Simulation summary

Within r²SCAN+U, CoFe3(PO4)4 (space group Pm) is found to have an effective hole mass along the crystallographic c axis of 3.9 m_e and an effective hole mass parallel to b of 5.3 m_e.
BaTiSi3O9 (space group P-6c2) (gap: HSE06) was studied in the Bethe-Salpeter equation (on r²SCAN's bands), where its E_b^BSE (lowest singlet exciton) equals 1.683 eV, its energy of the first bright exciton relative to the lowest singlet exciton equals 0.000 meV, its splitting between the lowest singlet and the first non-dark singlet equals 0.000 meV, its total oscillator strength of the lowest bright exciton equals 0.50 per nm³, its first bright exciton's oscillator strength in its most strongly absorbed polarisation equals 1.5 per nm³ and its ΔE_ST equals 231.6 meV.
HfTiNbPd (space group P4mm) was studied in r2SCAN meta-GGA, where its unscreened free-carrier plasma energy ħω_p equals 5.10 eV, its smallest eigenvalue of the unscreened plasma frequency tensor equals 3.95 eV, its lowest bulk plasmon energy equals 12.64 eV, its −ε′/ε″ (633 nm) equals 0.39, its α_s (opaque sample) equals 36 % and its fraction of daylight transmitted by a 10-nm-thick film equals 24 %.
Within r2SCAN meta-GGA, Zn2SiSe4 (space group I-42m) is found to have an elastic shear modulus of 25 GPa and a Young's modulus of 62 GPa.
Y4In2O (space group P21/m) was studied in MACE-MPA-0 (machine-learned potential) (remark: without LO-TO splitting), where its highest Γ-point phonon frequency equals 368 1/cm.
Within HSE06 hybrid DFT, a Cr dopant on a Sc site (Cr_Sc) in ScSbTe3 (space group Pnma) is found to have a (−1/0) level relative to the valence band maximum of 0.92 eV and a (−1/0) level's depth below the conduction band minimum of 0.24 eV.
Within r2SCAN meta-GGA, Y7InS5 (space group Cmcm) is found to have a cell volume per atom of 23.2 Å3/atom.
CsLiTl2Br8 (space group R32) was studied in HSE06 hybrid DFT, where its calculated lowest direct bandgap equals 2.82 eV, its calculated E_g^SOC equals 2.61 eV and its calculated smallest direct gap including spin–orbit coupling (SOC) equals 2.68 eV.